Computed values

Formula  Space group  Functional  Result
TiTa2Mo5  I4/mmm  MACE-MPA-0 (machine-learned potential)  unit cell volume (Z = 2) 261.9 Å³
Ti5CrRh4  P4/mmm  PBEsol  unit cell volume 142.0 Å³; number of formula units Z 1; volume per atom 14.20 Å³
Al2Te5  I4/m  r²SCAN+rVV10  unit cell volume 445.6 Å³; number of formula units Z 2; volume per atom 31.83 Å³
Ba2PtSe  P4/mmm  r2SCAN  unit cell volume (Z = 1) 139.0 Å³
Zr3Co2Ag  P4/mmm  LDA  unit cell volume (Z = 1) 97.58 Å³; volume per atom 16.26 Å³
RbLaW2O8  C2/m  HSE06  unit cell volume (Z = 4) 707.0 Å³
TaCoNi2Al2  Amm2  AM05  unit cell volume (Z = 2) 150.1 Å³
Ag2HfP2  P-3m1  HSE03  unit cell volume (5 atoms) 92.25 Å³
Ta2TiVO8  Cmmm  PBEsol  unit cell volume (24 atoms) 263.8 Å³
K4U3NpO12  Im-3m  r²SCAN+U  unit cell volume 637.6 Å³; number of formula units Z 2
Ta3AuC2  P-3m1  PBEsol  unit cell volume 481.3 Å³; number of formula units Z 6
ordered Sn0.5Ge0.5  I-4m2  PBE  unit cell volume (4 atoms) 120.0 Å³; volume per atom 29.99 Å³